Computed values

orthorhombic Sr3CaS4 (space group Cmmm) by MS-PBEl => cell volume 437.2 Å³, number of formula units Z 2
tetragonal Mn3Ga by PET-OMat-S (machine-learned potential) => cell volume 99.49 Å³, number of formula units Z 2
orthorhombic La6Au5In (space group Immm) by r2SCAN => cell volume (Z = 2) 658.6 Å³
monoclinic LiCr3O(PO4)3 (space group P2_1/m) by HSE06 => cell volume (Z = 2) 463.2 Å³
cubic Pb3SiO (space group Pm-3m) by revTPSS => cell volume (5 atoms) 120.6 Å³, volume per atom 24.11 Å³
hexagonal Ni7Pd2 (space group P-62m) by EAM (force field) => cell volume 109.8 Å³, number of formula units Z 1
Ni3Ir2Co5 (space group P3m1) by PET-OMat-S (machine-learned potential) => cell volume 118.7 Å³, number of formula units Z 1
rhombohedral CdInPSe (space group R3m) by r2SCAN => cell volume (hexagonal axes) 324.8 Å³, number of atoms in the cell 12